{"formula": "Cu₂CdSiS₄", "sg": "Pmn2₁", "case": "Vac_Cd", "xc": "r2SCAN with HSE06 band edges", "remark": "further charges may be stable", "number of unpaired spins in charge state -1": 1, "number of unpaired spins in charge state -2": 0.00}
{"formula": "Ca2GeSiN4", "sg": "I-4", "case": "Al on Ge's site", "xc": "r2SCAN with HSE06 band edges", "number of unpaired spins in charge state +3": 0.00, "number of unpaired spins in charge state +2": 1, "number of unpaired spins in charge state +1": 0.00, "number of unpaired spins in charge state 0": 1, "number of unpaired spins in charge state -1": 0.00}
{"formula": "ferroelectric LiTaO3", "sg": "R3c", "case": "Li vacancy", "xc": "r2SCAN with HSE06 band edges", "remark": "further charges may be stable", "number of unpaired spins in charge state +1": 0.00, "number of unpaired spins in charge state 0": 1, "number of unpaired spins in charge state -1": 0.00}
{"formula": "arsenopyrite-type FeSbS", "case": "N_S", "xc": "r2SCAN with HSE06 band edges", "remark": "further charges may be stable", "number of unpaired spins in charge state 0": 1, "number of unpaired spins in charge state -1": 0.00}
{"formula": "Sr₂RhTaO₆", "sg": "I4/m", "case": "Rh_Ta", "xc": "r2SCAN with HSE06 band edges", "remark": "further charges may be stable", "number of unpaired spins in charge state 0": 2, "number of unpaired spins in charge state -1": 1, "number of unpaired spins in charge state -2": 0.00}
{"formula": "Sr2Zn2O2SeS", "sg": "P3m1", "case": "Zn vacancy, site 1c at 2/3 1/3 0.26", "xc": "r2SCAN with HSE06 band edges", "number of unpaired spins in charge state +2": 0.00, "number of unpaired spins in charge state 0": 0.00, "number of unpaired spins in charge state -1": 1, "number of unpaired spins in charge state -2": 0.00}
{"formula": "Y₄Hf₃O₁₂", "sg": "P1̄", "case": "Al_Hf, Wyck. 2i, x/a = 0.49, y/b = 0.99, z/c = 0.75", "xc": "r2SCAN with HSE06 band edges", "remark": "further charges may be stable", "number of unpaired spins in charge state 0": 1, "number of unpaired spins in charge state -1": 0.00}
{"formula": "BaPd₂S₄", "sg": "P2₁/m", "case": "Cl_S, 2e site (0.8, 0.25, 0.51)", "xc": "r2SCAN with HSE06 band edges", "number of unpaired spins in charge state +1": 0.00, "number of unpaired spins in charge state 0": 1, "number of unpaired spins in charge state -1": 0.00}
{"formula": "LaMg₂NbN₄", "sg": "Pmn2₁", "case": "Li_Mg", "xc": "r2SCAN with HSE06 band edges", "remark": "further charges may be stable", "number of unpaired spins in charge state +1": 0.00, "number of unpaired spins in charge state 0": 1, "number of unpaired spins in charge state -1": 0.00}
{"formula": "Sr₄AlNbO₈", "sg": "P2₁/c", "case": "Nb_Al", "xc": "r2SCAN with HSE06 band edges", "remark": "further charges may be stable", "number of unpaired spins in charge state +2": 0.00, "number of unpaired spins in charge state +1": 1}
{"formula": "ordered GeSe₀.₅S₀.₅", "sg": "P2₁/m", "case": "N_S", "xc": "r2SCAN+rVV10 with HSE06 band edges", "remark": "further charges may be stable", "number of unpaired spins in charge state 0": 1, "number of unpaired spins in charge state -1": 0.00}
{"formula": "alpha-LaB₃O₆", "case": "Bᵢ", "xc": "r2SCAN with HSE06 band edges", "remark": "further charges may be stable", "number of unpaired spins in charge state +3": 0.00, "number of unpaired spins in charge state +1": 0.00, "number of unpaired spins in charge state -1": 0.00, "number of unpaired spins in charge state -2": 1, "number of unpaired spins in charge state -3": 0.00}
{"formula": "Sr5CaAl2O8F2", "sg": "Fmm2", "case": "Sr vacancy, site 8d at 0.17 0 0.34", "xc": "r2SCAN with HSE06 band edges", "remark": "further charges may be stable", "number of unpaired spins in charge state 0": 0.00, "number of unpaired spins in charge state -1": 1, "number of unpaired spins in charge state -2": 0.00}
{"formula": "CsLiCN₂", "sg": "P2/c", "case": "Vac_N", "xc": "r2SCAN with HSE06 band edges", "number of unpaired spins in charge state +1": 0.00, "number of unpaired spins in charge state 0": 1, "number of unpaired spins in charge state -1": 0.00}
{"formula": "BaP8", "sg": "P-1", "case": "C on P's site, site 2i at 0.1 0.73 0.96", "xc": "r2SCAN with HSE06 band edges", "number of unpaired spins in charge state +1": 0.00, "number of unpaired spins in charge state 0": 1, "number of unpaired spins in charge state -1": 0.00}
{"formula": "Sr(NO₃)₂", "sg": "Pa3̄", "case": "Y_Sr", "xc": "r2SCAN with HSE06 band edges", "number of unpaired spins in charge state +1": 0.00, "number of unpaired spins in charge state 0": 1}
{"formula": "InAlO3", "sg": "P63/mmc", "case": "Sn on In's site", "xc": "r2SCAN with HSE06 band edges", "remark": "further charges may be stable", "number of unpaired spins in charge state +1": 0.00, "number of unpaired spins in charge state 0": 1}
{"formula": "BaTi2F10", "sg": "C2/c", "case": "Ta on Ti's site", "xc": "r2SCAN with HSE06 band edges", "remark": "further charges may be stable; Its formation energy is below zero at every Fermi level, so either the crystal takes up this defect in bulk, or a competing phase that would limit it isn't listed", "number of unpaired spins in charge state +1": 0.00, "number of unpaired spins in charge state 0": 1}
{"formula": "CdGeN2", "sg": "I-42d", "case": "N vacancy", "xc": "r2SCAN with HSE06 band edges", "number of unpaired spins in charge state +3": 0.00, "number of unpaired spins in charge state +2": 1, "number of unpaired spins in charge state +1": 0.00}
{"formula": "AgCuGa₂Se₄", "sg": "I4̄", "case": "Seᵢ", "xc": "r2SCAN with HSE06 band edges", "number of unpaired spins in charge state +1": 1, "number of unpaired spins in charge state 0": 0.00}
{"formula": "Li₂PdO₂", "sg": "Immm", "case": "Pdᵢ", "xc": "r2SCAN with HSE06 band edges", "number of unpaired spins in charge state +2": 2, "number of unpaired spins in charge state +1": 1, "number of unpaired spins in charge state 0": 0.00, "number of unpaired spins in charge state -2": 2}
{"formula": "B-Ta2O5", "sg": "C2/c", "case": "W on Ta's site", "xc": "r2SCAN with HSE06 band edges", "number of unpaired spins in charge state +1": 0.00, "number of unpaired spins in charge state 0": 1, "number of unpaired spins in charge state -1": 2, "number of unpaired spins in charge state -2": 3}
{"formula": "brownmillerite-type Ca₂Al₂O₅", "case": "N_O, direct coordinates 0.14 0.06 0.48, Wyckoff symbol 8c", "xc": "r2SCAN with HSE06 band edges", "remark": "further charges may be stable", "number of unpaired spins in charge state +2": 1, "number of unpaired spins in charge state 0": 1, "number of unpaired spins in charge state -1": 0.00}
{"formula": "Lu₃B₅O₁₂", "sg": "Pmna", "case": "C_O, 4g site at (0.25, 0.66, 0.25)", "xc": "r2SCAN with HSE06 band edges", "remark": "further charges may be stable", "number of unpaired spins in charge state +4": 0.00, "number of unpaired spins in charge state +2": 0.00, "number of unpaired spins in charge state +1": 1, "number of unpaired spins in charge state 0": 0.00, "number of unpaired spins in charge state -1": 1, "number of unpaired spins in charge state -2": 0.00}
{"formula": "sulvanite-type Cu₃NbS₄", "case": "Cu_Nb", "xc": "r2SCAN with HSE06 band edges", "number of unpaired spins in charge state +1": 1, "number of unpaired spins in charge state 0": 2, "number of unpaired spins in charge state -1": 3, "number of unpaired spins in charge state -2": 2}
{"formula": "HfO2", "sg": "P42/nmc", "case": "Eu on Hf's site", "xc": "r2SCAN with HSE06 band edges", "remark": "further charges may be stable", "number of unpaired spins in charge state +3": 2, "number of unpaired spins in charge state 0": 5, "number of unpaired spins in charge state -1": 6, "number of unpaired spins in charge state -2": 7, "number of unpaired spins in charge state -3": 8}
{"formula": "Ti₂O(PO₄)₂", "sg": "P1̄", "case": "Nb_Ti, Wyck. 2i, x/a = 0.28, y/b = 0.77, z/c = 0.15", "xc": "r2SCAN with HSE06 band edges", "remark": "further charges may be stable", "number of unpaired spins in charge state +1": 0.00, "number of unpaired spins in charge state 0": 1}
{"formula": "Y4Ti3GeO14", "sg": "R-3m", "case": "Ti on Ge's site", "xc": "r2SCAN with HSE06 band edges", "remark": "further charges may be stable", "number of unpaired spins in charge state +3": 1, "number of unpaired spins in charge state 0": 0.00}
{"formula": "BaB₂Se₄", "sg": "Cc", "case": "Seᵢ", "xc": "r2SCAN+rVV10 with HSE06 band edges", "number of unpaired spins in charge state +2": 0.00, "number of unpaired spins in charge state 0": 0.00, "number of unpaired spins in charge state -1": 1, "number of unpaired spins in charge state -2": 0.00}
{"formula": "M'-type YTaO₄", "case": "Ti_Ta", "xc": "r2SCAN with HSE06 band edges", "remark": "further charges may be stable", "number of unpaired spins in charge state +1": 0.00, "number of unpaired spins in charge state -1": 0.00, "number of unpaired spins in charge state -2": 1}
{"formula": "Y6WO12", "sg": "R-3", "case": "interstitial W", "xc": "r2SCAN with HSE06 band edges", "remark": "further charges may be stable", "number of unpaired spins in charge state +6": 0.00, "number of unpaired spins in charge state +4": 0.00, "number of unpaired spins in charge state +3": 1, "number of unpaired spins in charge state +2": 2}
{"formula": "Ag₂SiO₃", "sg": "P2₁2₁2₁", "case": "Vac_Si", "xc": "r2SCAN with HSE06 band edges", "number of unpaired spins in charge state +1": 1, "number of unpaired spins in charge state 0": 4, "number of unpaired spins in charge state -2": 2, "number of unpaired spins in charge state -3": 1}